Simulation summary

crystal & space group & system & functional & remark & result \\
\hline
α-quartz SiO$_2$ & P3$_2$21 & fluorine–hydrogen complex (F$_{\mathrm{i}}$–H$_{\mathrm{i}}$) & HSE06 & F_i(+1) can rearrange into a lower defect; F_i can rearrange into a lower defect & complex binding energy (p-type limit, E$_F$ = E$_v$, > 0 is attractive) -0.50 eV \\
wurtzite GaN & P63mc & Zn on Ga's site next to interstitial F & HSE06 & Zn_Ga–F_i can rearrange into a lower defect; F_i can rearrange into a lower defect & complex binding energy (E$_F$ = E$_v$ + E$_g$/2, > 0 is attractive) -0.37 eV; complex binding energy (n-type limit, E$_F$ = E$_c$, > 0 is attractive) -0.37 eV; complex binding energy (neutral pair from neutral constituents, > 0 is attractive) 1.37 eV \\